Calculated properties

r2SCAN+rVV10 predicts that KCl3 (Pbca) has a cell volume V of 444.0 Å³, a number of atoms in the cell of 16 and a volume per atom of 27.75 Å³.
r2SCAN+D4 gives Cs6OTe2 (P-3m1) a cell volume V (9 atoms) of 381.9 Å³.
GGA-PBEsol predicts that Pb4SSe3 (R3m) has a cell volume V (hexagonal axes) of 852.1 Å³ and a number of formula units Z of 3.
r2SCAN+rVV10 predicts that TlAuS (Pnma) has a cell volume V of 303.1 Å³ and a number of formula units Z of 4.
HSE predicts that Mg4La4Bi3SbO2 (Amm2) has a cell volume V (28 atoms) of 671.9 Å³.
r²SCAN predicts that CaCuP (P63/mmc) has a cell volume V (6 atoms) of 109.9 Å³ and a volume per atom of 18.32 Å³.
r²SCAN predicts that RhH2 (Fm-3m) has a cell volume V (12 atoms) of 81.00 Å³.
r²SCAN predicts that Ba12Cu6Al (Im-3) has a cell volume V of 1502 Å³, a number of atoms in the cell of 38 and a volume per atom of 39.53 Å³.